cubic ThPd3 (Pm-3m) by DFT (r2SCAN) → cell volume V 74.08 Å³, number of atoms in the cell 4, volume per atom 18.52 Å³
monoclinic CoSI (C2/m) by rev-vdW-DF2 → cell volume V 256.8 Å³, number of formula units Z 4
rhombohedral NaReF6 (R-3m) by DFT-PBEsol → cell volume V (hexagonal axes) 332.3 Å³, number of formula units Z 3, volume per atom 13.85 Å³
Ti4Mo (P21/m) by SevenNet-0 (machine-learned potential) (remark: doubtful: it relaxed to a cell whose proportions differ from the given one's by over 8%) → cell volume V 165.3 Å³, number of formula units Z 2
AlInCO (P3m1) by SevenNet-0 (machine-learned potential) → cell volume V 58.86 Å³, number of atoms in the cell 4
hexagonal WTiC2 (P-6) by PET-OMat-S (machine-learned potential) → cell volume V 135.3 Å³, number of formula units Z 3, volume per atom 11.28 Å³
HfSiC2 (P3m1) by DFT-PBEsol → cell volume V 103.6 Å³, number of formula units Z 2, volume per atom 12.95 Å³
Sn2TiS3Se3 (P3m1) by rVV10 → cell volume V 216.4 Å³, number of formula units Z 1
tetragonal YPdZnGe2 (I-4m2) by DFT (r2SCAN) → cell volume V 179.7 Å³, number of atoms in the cell 10
ZrV2Ru3 (P4/mmm) by DFT-PBEsol → cell volume V (6 atoms) 86.61 Å³
orthorhombic TlDy3Te2 (Immm) by DFT (r2SCAN) → cell volume V 351.8 Å³, number of atoms in the cell 12
MoPt4 (I4/m) by HSE12 → cell volume V 149.4 Å³, number of atoms in the cell 10, volume per atom 14.94 Å³
SnTe2 (I4/mcm) by r2SCAN-L → cell volume V 387.7 Å³, number of formula units Z 4, volume per atom 32.31 Å³
orthorhombic Ba2SiN2 (Cmce) by DFT (r2SCAN) → cell volume V (40 atoms) 870.8 Å³
hexagonal GdPt2In (P63/mmc) by DFT (r2SCAN) → cell volume V (Z = 2) 163.9 Å³, volume per atom 20.49 Å³
YCo2Ge2 (I4/mmm) by DFT-PBE → cell volume V (Z = 2) 158.7 Å³
SrLa2Cu2O6 (I4/mmm) by DFT (r2SCAN) → cell volume V 293.5 Å³, number of formula units Z 2
trigonal Hg4Sc3Hf6N8 (P-3m1) by DFT (r2SCAN) → cell volume V 301.3 Å³, number of atoms in the cell 21
Bi2InSe4I (Cmcm) by r2SCAN+rVV10 → cell volume V 947.8 Å³, number of atoms in the cell 32, volume per atom 29.62 Å³
orthorhombic TaCu2 (Immm) by hybrid DFT (HSE06) → cell volume V (Z = 2) 83.63 Å³, volume per atom 13.94 Å³
triclinic AgCuZnSiTe3Se (P1) by DFT-PBEsol → cell volume V (8 atoms) 208.2 Å³
Co5Ge (P-3m1) by MACE-MPA-0 (machine-learned potential) → cell volume V 68.34 Å³, number of atoms in the cell 6
cubic aluminium nitride (AlN) (F-43m) by MS0 → cell volume V (Z = 4) 83.37 Å³
hexagonal Ti4AuGaC2 (P-6m2) by hybrid DFT (HSE06) → cell volume V 108.7 Å³, number of formula units Z 1, volume per atom 13.59 Å³